First-principles data

Within DFT (r2SCAN), tetragonal MgAg2Sn in P4/mmm is found to have a DOS at E_F with SOC of 0.28 per eV per atom. Within DFT (r2SCAN), rhombohedral FeNi2Al4 in R-3m is found to have a reflectivity (450 nm) of 39 %, a reflectivity (550 nm) of 52 %, a reflectivity (633 nm) of 57 % and a reflectivity (650 nm) of 57 %. monoclinic As2Se3 was studied in r²SCAN+rVV10, where its BTE-calculated LTC along the a axis at 300 K using r2SCAN equals 1.75 W m-1 K-1, its phonon thermal conductivity along b at 300 K from r²SCAN Boltzmann transport calculations equals 0.69 W m-1 K-1, its c-axis phonon thermal conductivity κ_ph at T = 300 K (Boltzmann transport equation, r²SCAN meta-GGA) equals 3.19 W m-1 K-1, its phonon mean free path at which the normalized cumulative κ_L reaches 0.5 (BTE with r2SCAN, T = 300 K) equals 17.9 nm, its average LTC at 300 K excluding isotope scattering, from r2SCAN Boltzmann transport calculations equals 1.93 W m-1 K-1 and its four-phonon (4ph) share of scattering among the phonons responsible for heat transport at 300 K from the Peierls–Boltzmann equation in r2SCAN equals 9.0 %. Measurements on As2Se3 (amorphous) find a thermal conductivity of 0.205 W/(m K). rhombohedral Cs4CaPu3O12 in R-3 was studied in r²SCAN+U, where its absolute value of the spin moment μ_S at the Pu site (SOC included) equals 1.79 Bohr magnetons and its net spin moment with SOC equals 5.60 μB per formula unit. Cs2TlNiOF5 in I4mm was studied in r²SCAN+U, where its occupation n_5p per Cs atom equals 5.9, its DOS-weighted average of E − E_VBM over occupied Cs 5p states equals -6.17 eV, its occupation n_6s per Tl atom equals 0.8, its DOS-weighted average of E − E_VBM over occupied Tl 6s states equals -5.68 eV, its occupation n_6p per Tl atom equals 0.6 and its DOS-weighted average of E − E_VBM over occupied Tl 6p states equals -4.41 eV. Within r²SCAN+SOC, trigonal HfCrAs2 in P-3m1 is found to have a magnetic anisotropy energy density of 1.85 MJ/m³ and an E_MCA of 0.86 meV per magnetic atom. Within DFT (r2SCAN), Pd4BiSe in Imma is found to have an energy width ΔE of the hyperbolic window of 0.00 eV and an average interband contribution to Im(ε) in the 800–2500 nm range of 40. MnP-type NiSi in Pnma (+2% uniaxial strain along [100], other dimensions held) was studied in DFT (r2SCAN), where its lowest zone-center optical phonon frequency (negative if imaginary) equals 159.6 1/cm. Within r²SCAN with HSE06 band edges, O vacancy in tetragonal YNbO4 in I41/a (in the growth that favours it most) (remark: further charges may be stable) is found to have a formation energy at the VBM for charge state +2 of -5.45 eV, a formation energy at the VBM for charge state +1 of -2.21 eV and a formation energy at the VBM for charge state 0 of 1.80 eV. monoclinic Ca4TbO(BO3)3 in Cm (temp. 300 K) was studied in DFT (r2SCAN), where its κ_L along a equals 1.4 W m-1 K-1, its κ_L along b equals 1.3 W m-1 K-1 and its c-axis lattice thermal conductivity equals 1.8 W m-1 K-1. monoclinic Ag2PdCr2O6 in C2/m was studied in r²SCAN+U, where its elastic constant C44 equals 5.9 GPa, its elastic constant C55 equals 4.8 GPa, its elastic constant C66 equals 70.8 GPa, its elastic constant C15 equals 2.7 GPa, its elastic constant C25 equals 1.5 GPa and its elastic constant C35 equals 6.9 GPa. Within r²SCAN+U, monoclinic Ca2NiPtO6 in P2_1/c (temp. 300 K) is found to have a cubic force at classical thermal amplitudes (% of harmonic) of 19, a percent of heat-carrying phonon scattering due to four-phonon processes of 8 and a coherence contribution to lattice thermal conductivity in percent of 11. rhombohedral TiCl2 in R3m was studied in optB88-vdW (remark: without LO-TO splitting), where its highest phonon wavenumber at q = 0 (without LO–TO splitting) equals 385 1/cm. Neutral Ni on the In site (Ni_In) in cubic Ni4AuIn in F-43m (24-atom supercell) was studied in r²SCAN+rVV10 (remark: not the ground state; doubtful), where its electronic DOS in a window of about ±0.4 eV centered on the Fermi energy equals 1.125 states/eV per atom. Within r²SCAN+U, trigonal BaMn(PO4)2 in P-3 (temp. 300 K) is found to have a κ_L along a of 5.3 W m-1 K-1, a κ_L along b of 5.3 W m-1 K-1 and a c-axis lattice thermal conductivity of 2.2 W m-1 K-1. Within DFT (r2SCAN), Zr2TiAuO in P4/mmm is found to have a largest local spin moment inside an integration sphere of 0.80 Bohr magnetons.